[r2SCAN] Ho2Fe2Si2C (space group C2/m) (remark: With all its spins parallel, the crystal lies 32 meV per spin above this order in r2SCAN, which is far less than in the model. So its spins don't follow the model, and none of these values can be relied on): Curie Weiss temperature without 4f moments = -716 K